DFT results

YPd₁₄In (#123)
functional: r2SCAN meta-GGA
unscreened Drude plasma energy: 3.91 eV
lowest bare plasma energy over all polarisations: 3.41 eV
negative of the ratio of the real to the imaginary part of the permittivity at 633 nm: 0.56
percentage of solar radiation absorbed by an opaque slab: 33 %
daylight transmittance of a 10 nm film: 26 %
energy width ΔE of the hyperbolic window: 0.00 eV

NbPt₅Zn (#123)
functional: r2SCAN meta-GGA
unscreened Drude plasma energy: 3.93 eV
lowest bare plasma energy over all polarisations: 2.58 eV
percentage of solar radiation absorbed by an opaque slab: 41 %
daylight transmittance of a 10 nm film: 9 %
energy width ΔE of the hyperbolic window: 0.16 eV
average interband ε₂ between 800 and 2500 nm: 21

Y₂Ir₃Ge (#194)
functional: r2SCAN meta-GGA
unscreened Drude plasma energy: 3.20 eV
lowest bare plasma energy over all polarisations: 2.68 eV
position of the lowest plasmon resonance: 16.86 eV
percentage of solar radiation absorbed by an opaque slab: 43 %
daylight transmittance of a 10 nm film: 22 %
energy width ΔE of the hyperbolic window: 0.00 eV

C15 ScIr₂
functional: r2SCAN meta-GGA
unscreened Drude plasma energy: 2.89 eV
position of the lowest plasmon resonance: 15.29 eV
negative of the ratio of the real to the imaginary part of the permittivity at 633 nm: 0.03
percentage of solar radiation absorbed by an opaque slab: 32 %
daylight transmittance of a 10 nm film: 8 %
average interband ε₂ between 800 and 2500 nm: 63

Ru₂NbGe (#139)
functional: r2SCAN meta-GGA
unscreened Drude plasma energy: 4.31 eV
lowest bare plasma energy over all polarisations: 2.53 eV
position of the lowest plasmon resonance: 14.30 eV
percentage of solar radiation absorbed by an opaque slab: 45 %
daylight transmittance of a 10 nm film: 12 %
energy width ΔE of the hyperbolic window: 0.43 eV

HfCuP2 (P4/nmm)
functional: r2SCAN meta-GGA
unscreened Drude plasma energy: 5.07 eV
lowest bare plasma energy over all polarisations: 2.95 eV
position of the lowest plasmon resonance: 19.62 eV
percentage of solar radiation absorbed by an opaque slab: 46 %
daylight transmittance of a 10 nm film: 25 %
energy width ΔE of the hyperbolic window: 0.00 eV

Mg₂RuGe₂ (#12)
functional: r2SCAN meta-GGA
unscreened Drude plasma energy: 3.46 eV
lowest bare plasma energy over all polarisations: 2.94 eV
position of the lowest plasmon resonance: 16.76 eV
percentage of solar radiation absorbed by an opaque slab: 47 %
daylight transmittance of a 10 nm film: 30 %
energy width ΔE of the hyperbolic window: 0.00 eV

SrNiSi (#62)
functional: r2SCAN meta-GGA
unscreened Drude plasma energy: 2.35 eV
lowest bare plasma energy over all polarisations: 1.57 eV
position of the lowest plasmon resonance: 3.78 eV
transparency bandwidth above the plasmon resonance: 0.00 eV
negative of the ratio of the real to the imaginary part of the permittivity at 633 nm: 0.10
percentage of solar radiation absorbed by an opaque slab: 49 %

MgHfIr4Zn2 (P4/mmm)
functional: r2SCAN meta-GGA
unscreened Drude plasma energy: 5.75 eV
position of the lowest plasmon resonance: 19.00 eV
percentage of solar radiation absorbed by an opaque slab: 43 %
daylight transmittance of a 10 nm film: 20 %
energy width ΔE of the hyperbolic window: 0.00 eV
average interband ε₂ between 800 and 2500 nm: 20

Ca₃Pt₈As (#160)
functional: r2SCAN meta-GGA
unscreened Drude plasma energy: 2.94 eV
lowest bare plasma energy over all polarisations: 2.71 eV
negative of the ratio of the real to the imaginary part of the permittivity at 633 nm: 0.05
percentage of solar radiation absorbed by an opaque slab: 40 %
daylight transmittance of a 10 nm film: 22 %
energy width ΔE of the hyperbolic window: 0.00 eV

LaNbRu₂ (#123)
functional: r2SCAN meta-GGA
unscreened Drude plasma energy: 5.09 eV
lowest bare plasma energy over all polarisations: 4.50 eV
position of the lowest plasmon resonance: 11.71 eV
percentage of solar radiation absorbed by an opaque slab: 39 %
daylight transmittance of a 10 nm film: 17 %
energy width ΔE of the hyperbolic window: 0.00 eV

Mg₂Ir₂Al (#71)
functional: r2SCAN meta-GGA
unscreened Drude plasma energy: 4.47 eV
lowest bare plasma energy over all polarisations: 3.58 eV
position of the lowest plasmon resonance: 18.52 eV
negative of the ratio of the real to the imaginary part of the permittivity at 633 nm: 0.08
percentage of solar radiation absorbed by an opaque slab: 44 %
daylight transmittance of a 10 nm film: 26 %